Simulation summary

[optPBE-vdW] GaRh₃ (#139): unit-cell volume = 113.9 Å³, number of formula units Z = 2
[PET-OMat-S (machine-learned potential)] LiTaOsPb (F-43m): unit-cell volume = 268.2 Å³, number of formula units Z = 4
[PBE0] DyAlO3 (Pnma): unit-cell volume = 202.4 Å³, number of atoms in the cell = 20, volume per atom = 10.12 Å³
[rev-vdW-DF2] TaIr (#62): unit-cell volume = 129.7 Å³, number of formula units Z = 4
[r²SCAN] PaC2 (I4/mmm): unit-cell volume (Z = 2) = 80.04 Å³
[GGA-PBEsol] pyrite-type MgTe₂: unit-cell volume (Z = 4) = 343.0 Å³
[rev-vdW-DF2] InSb₃Te₆ (#6): unit-cell volume (10 atoms) = 323.0 Å³, volume per atom = 32.30 Å³
[GGA-PBEsol] YScAl2O6 (Pmn21): unit-cell volume (Z = 2) = 194.5 Å³, volume per atom = 9.723 Å³
[GGA-PBEsol] ZrRuCoMg (#216): unit-cell volume = 239.7 Å³, number of atoms in the cell = 16
[PET-OMat-S (machine-learned potential)] Cu₃Ni₃C₂ (#155): unit-cell volume (hexagonal axes) = 250.3 Å³, number of atoms in the cell = 24
[GGA-PBEsol] SrLuCo₄Ge₄ (#65): unit-cell volume (20 atoms) = 313.6 Å³, volume per atom = 15.68 Å³
[PBE0] LaLuO₃ (#187): unit-cell volume = 100.1 Å³, number of formula units Z = 1
[GGA-PBE] Cr₆BC₃ (#38): unit-cell volume = 181.4 Å³, number of atoms in the cell = 20, volume per atom = 9.070 Å³
[r²SCAN] MgCuAgI₄ (#40): unit-cell volume (Z = 4) = 987.1 Å³, volume per atom = 35.26 Å³
[r²SCAN] La₂Cd₁₇ (#166): unit-cell volume (hexagonal axes, Z = 3) = 1300 Å³
[r²SCAN] NdAc3Be4O10 (P1): unit-cell volume (Z = 1) = 215.3 Å³
[MACE-MPA-0+D3(BJ) (machine-learned potential)] MgHgZnTe₃ (#44): unit-cell volume = 388.6 Å³, number of formula units Z = 2
[r²SCAN] Sc₂PtAg (#123): unit-cell volume = 75.12 Å³, number of formula units Z = 1, volume per atom = 18.78 Å³
[PET-OMat-S (machine-learned potential)] WRh₃ (#59): unit-cell volume = 115.0 Å³, number of atoms in the cell = 8
[PET-OMat-S (machine-learned potential)] TiMnO3 (R3c) (remark: not the ground state): unit-cell volume (hexagonal axes) = 334.2 Å³, number of formula units Z = 6
[GGA-PBE] Ti₈Al₂C₃N₃ (#164): unit-cell volume (Z = 1) = 188.2 Å³
[r²SCAN] Ca₂Pd₃CuSn₄ (#115): unit-cell volume (10 atoms) = 220.5 Å³, volume per atom = 22.05 Å³
[GGA-PBEsol] AlCoRhNi (Pmmm): unit-cell volume = 47.70 Å³, number of atoms in the cell = 4
[WC] RuIr (R-3m): unit-cell volume (hexagonal axes, Z = 3) = 82.91 Å³